rhombohedral scandium aluminate (ScAlO3) in No. 160 was studied in DFT-PBEsol, where its unit-cell volume (hexagonal axes, 15 atoms) equals 155.5 Å³.
MgCdS2 in P-4m2 was studied in DFT-PBEsol, where its unit-cell volume (4 atoms) equals 94.48 Å³.
wurtzite aluminum arsenide in No. 186 was studied in DFT-PBEsol, where its unit-cell volume equals 91.66 Å³, its number of atoms in the cell equals 4 and its volume per atom equals 22.91 Å³.
Within PBE+D3(BJ), AsGaSe2Te in R3m is found to have a unit-cell volume (hexagonal axes) of 353.3 Å³ and a number of atoms in the cell of 15.
Within optB86b-vdW, tetragonal indium(I) bromide (InBr) in No. 129 is found to have a unit-cell volume of 122.9 Å³, a number of formula units Z of 2 and a volume per atom of 30.72 Å³.
Within PBE+U, hexagonal KSi3VO9 in No. 188 is found to have a unit-cell volume (Z = 2) of 381.9 Å³.
Au4PbGeP4 in Amm2 was studied in PET-OMat-S (machine-learned potential), where its unit-cell volume (Z = 2) equals 419.0 Å³.
Within optPBE-vdW, SrCa2TeO6 in R-3 is found to have a unit-cell volume (hexagonal axes, Z = 3) of 443.2 Å³ and a volume per atom of 14.77 Å³.
Within DFT-r2SCAN, Pd5H4 in I4/m is found to have a unit-cell volume (18 atoms) of 169.7 Å³.
Within rev-vdW-DF2, tetragonal tin telluride (SnTe) in No. 131 is found to have a unit-cell volume (Z = 2) of 158.5 Å³ and a volume per atom of 39.63 Å³.
Hf2Ti3N5 in R-3m was studied in DFT-PBEsol, where its unit-cell volume (hexagonal axes) equals 305.0 Å³ and its number of formula units Z equals 3.
cubic Sc7TiN8 in No. 225 was studied in DFT-r2SCAN, where its unit-cell volume equals 707.8 Å³ and its number of formula units Z equals 4.
Within r2SCAN+D4, alpha-indium(I) chloride in No. 198 is found to have a unit-cell volume (64 atoms) of 1933 Å³ and a volume per atom of 30.20 Å³.
Within DFT-PBE, alpha-tin in No. 227 is found to have a unit-cell volume of 292.1 Å³, a number of atoms in the cell of 8 and a volume per atom of 36.51 Å³.
monoclinic AgCrZrS4 in No. 11 was studied in DFT-r2SCAN, where its unit-cell volume (14 atoms) equals 283.2 Å³.
orthorhombic EuNi in No. 63 was studied in DFT-PBEsol, where its unit-cell volume equals 166.9 Å³, its number of atoms in the cell equals 8 and its volume per atom equals 20.86 Å³.
Pd2PtCo5 in Cmmm was studied in DFT-PBEsol, where its unit-cell volume (Z = 2) equals 196.4 Å³ and its volume per atom equals 12.27 Å³.
Within DFT-r2SCAN, Rb2PtHg in Fm-3m is found to have a unit-cell volume (16 atoms) of 531.0 Å³.
tetragonal Fe3Pd12Ga in No. 123 was studied in DFT-r2SCAN, where its unit-cell volume equals 231.2 Å³ and its number of formula units Z equals 1.
cubic Ti3In in No. 225 was studied in PET-OMat-S (machine-learned potential), where its unit-cell volume (Z = 4) equals 292.8 Å³.
Within DFT-r2SCAN, ThHf5N8 in P4332 is found to have a unit-cell volume (Z = 4) of 788.5 Å³ and a volume per atom of 14.08 Å³.
Within DFT (LDA), tetragonal LaY3Fe4C4 in No. 107 is found to have a unit-cell volume of 349.5 Å³ and a number of formula units Z of 2.
Within PET-OMat-S (machine-learned potential), orthorhombic CuGe2As3 in No. 44 is found to have a unit-cell volume of 275.2 Å³ and a number of formula units Z of 2.
Within r2SCAN+rVV10, monoclinic In3Se2S2 in No. 12 is found to have a unit-cell volume (14 atoms) of 329.4 Å³.